NiNbTaP (P2_1/m, no. 11)
functional: r2SCAN meta-GGA
stiffness matrix element C46: -16.0 GPa

MoTiW2Se8 (Cm, no. 8), tantalum substituting for tungsten (TaW) (site 2 of 2), 1 in 4
functional: r2SCAN+D3(BJ)
DOS within ~0.4 eV of EF: 0.424 states/eV per atom

MgZn2As2O8 (P2_1/c, no. 14)
functional: r2SCAN meta-GGA
largest principal value of the r2SCAN BTE lattice thermal conductivity tensor at 300 K: 2.68 W/m-K

Co3MnTi2 (Cmmm, no. 65)
functional: r2SCAN meta-GGA
average Bader volume per Ti atom: 9.6 Å3
average Bader volume per Mn atom: 11.9 Å3
average Bader volume per Co atom: 15.3 Å3

Ag8Cu4Sr (I4/mmm, no. 139)
functional: r2SCAN meta-GGA
real part of the dielectric function at 633 nm: -14
dielectric loss factor ε″ at 633 nm wavelength: 6.1

Zn2Pd2NiSr5 (Pnma, no. 62), (011) surface plane, no spin
functional: r2SCAN meta-GGA
specific surface energy: 0.63 J/m²

HgCeBr6 (P-31m, no. 162)
functional: r2SCAN+rVV10
average Bader volume per Ce atom: 18.5 Å3
average Bader volume per Hg atom: 20.9 Å3
average Bader volume per Br atom: 37.7 Å3

CaPtBi (P63mc)
functional: r2SCAN meta-GGA
3d-projected local density of states at the Fermi level per eV per calcium atom: 0.46
5d-projected local density of states at the Fermi level per eV per platinum atom: 0.58
6s-projected local density of states at the Fermi level per eV per bismuth atom: 0.024
6p-projected local density of states at the Fermi level per eV per bismuth atom: 0.89

Cu2SbF8 (C2/m)
functional: r2SCAN meta-GGA
computed band gap including spin-orbit coupling: 0.00 eV

In10PtS10 (Pbam, no. 55)
functional: r2SCAN+rVV10
me* along c: 0.082 m_0
electron effective mass along b: 0.31 m_0
effective electron mass in the a direction: 0.44 m_0

InCd2AuS4 (I-42m, no. 121)
functional: DFT (PBEsol)
remark: without LO-TO splitting
ω_max(Γ): 306 cm⁻¹

IrAg3I2Cl6 (C2/m, no. 12)
functional: r2SCAN+rVV10
imaginary part of the dielectric constant due to interband transitions at 0.5 eV: 11
imaginary part of the dielectric constant due to interband transitions at 0.75 eV: 3.2
imaginary part of the dielectric constant due to interband transitions at 1 eV: 3.3
imaginary part of the dielectric constant due to interband transitions at 1.25 eV: 3.7
imaginary part of the dielectric constant due to interband transitions at 1.5 eV: 3.6
imaginary part of the dielectric constant due to interband transitions at 2 eV: 1.1

PdAg2Au3 (Fddd)
functional: r2SCAN meta-GGA
D(EF) with spin-orbit interaction: 0.27 per eV per atom

MoVSe4 (P-6m2, no. 187)
functional: r2SCAN+rVV10
mean net atomic charge of V from Bader analysis: 1.36 e
mean net atomic charge of Mo from Bader analysis: 1.07 e
mean net atomic charge of Se from Bader analysis: -0.61 e

ZnCdSe2 (P3m1, no. 156)
functional: r2SCAN+rVV10 and r2SCAN
remark: signs depend on the cell's orientation
piezoelectric matrix element e15 (stress-charge form): -0.12 C/m²
piezoelectric matrix element e22 (stress-charge form): 0.19 C/m²
piezoelectric matrix element e31 (stress-charge form): -0.13 C/m²
piezoelectric matrix element e33 (stress-charge form): 0.15 C/m²

RhYGe3 (Pmn2_1, no. 31)
functional: r2SCAN meta-GGA
formation enthalpy: -0.62 eV atom⁻¹

SnSi6C3Ge4 (R3m, no. 160)
functional: HSE06 hybrid DFT
DOS within ~0.4 eV of EF: 0.049 states/eV per atom

V4Ta2C3P3 (C2/c, no. 15)
functional: r2SCAN meta-GGA
per-atom electron population of the occupied Ta(5d) states: 4.0
per-atom electron population of the occupied V(3d) states: 3.9
mean energy of the filled vanadium 3d states measured from the Fermi level: -3.08 eV
per-atom electron population of the occupied C(2p) states: 3.3
mean energy of the filled carbon 2p states measured from the Fermi level: -4.83 eV
per-atom electron population of the occupied P(3p) states: 3.7

Ti2MnBa3O8 (P-3m1, no. 164)
functional: HSE06 hybrid DFT
magnitude of the largest Mn magnetic moment within atomic spheres: 4.27 μ_B

PtHfSe2Te2 (Cm, no. 8), freestanding sheet, 1 layer
functional: r2SCAN+D3(BJ)-ATM
cleaving energy: 0.28 J/m²

Pd4Te3Br4 (P-1, no. 2), (011) surface plane
functional: HSE06, as a correction to r2SCAN+rVV10
surface ionization potential from the HSE06 hybrid functional: 6.52 eV
surface electron affinity (EA) from the HSE06 hybrid functional: 5.18 eV

Au2Ir2Sc5 (Cmce, no. 64)
functional: r2SCAN meta-GGA
spectral width of the indefinite-permittivity range: 0.00 eV
average interband ε₂ between 800 and 2500 nm: 39

chalcopyrite zinc tin diarsenide (I-42d, no. 122)
functional: r2SCAN with spin-orbit coupling
E_inv (r2SCAN, negative for inverted bands): 0.30 eV

AlCu2Ru (F-43m, no. 216)
functional: HSE06 hybrid DFT
DOS within ~0.2 eV of EF: 0.228 states/eV per atom
average band velocity magnitude at EF: 7.606 10⁵ m/s

KLaFe(CN)6 (potassium lanthanum ferrocyanide) (P-31c, no. 163), (10-11) surface plane, terminated by a half layer of FeN2 over K, from the bulk band edges
functional: r2SCAN meta-GGA
surface ionization potential (IP): 5.86 eV

B5P2AsSb2 (C2, no. 5)
functional: DFT (PBEsol)
static dielectric constant κ: 11.3

Ti6O (P-31m, no. 162)
functional: r2SCAN meta-GGA
energy below which phonons contribute half of the electrical resistivity at 77 K: 18 meV

A-site-ordered perovskite Fe4Cu3HoO12 (Im-3, no. 204)
functional: r2SCAN+U
√⟨u²⟩ per Cartesian component for Ho at 298 K: 0.096 Å
√⟨u²⟩ per Cartesian component for Cu at 298 K: 0.060 Å
√⟨u²⟩ per Cartesian component for Fe at 298 K: 0.063 Å
√⟨u²⟩ per Cartesian component for O at 298 K: 0.075 Å

Fe2KRbP2 (P4mm, no. 99)
functional: r2SCAN+rVV10
per-atom electron population of the occupied Rb(4p) states: 6.0
mean energy of the filled rubidium 4p states measured from the Fermi level: -12.90 eV
per-atom electron population of the occupied K(3p) states: 6.0
mean energy of the filled potassium 3p states measured from the Fermi level: -15.44 eV
per-atom electron population of the occupied Fe(3d) states: 6.7
mean energy of the filled iron 3d states measured from the Fermi level: -3.19 eV

Ga2Y4N (I4/mmm, no. 139)
functional: r2SCAN meta-GGA
mean net atomic charge of Y from Bader analysis: 1.60 e
mean net atomic charge of Ga from Bader analysis: -2.20 e
mean net atomic charge of N from Bader analysis: -2.01 e

Bi5In5La2 (C2/m, no. 12)
functional: r2SCAN+rVV10
per-atom electron population of the occupied In(5p) states: 1.7
per-atom electron population of the occupied Bi(6s) states: 1.7
mean energy of the filled bismuth 6s states measured from the Fermi level: -10.72 eV
per-atom electron population of the occupied Bi(6p) states: 3.2
mean energy of the filled bismuth 6p states measured from the Fermi level: -2.45 eV

Sn3SeS3Te2 (P3m1, no. 156)
functional: SCAN
remark: doubtful: it includes the strain energy of another functional's geometry
formation enthalpy: -0.24 eV atom⁻¹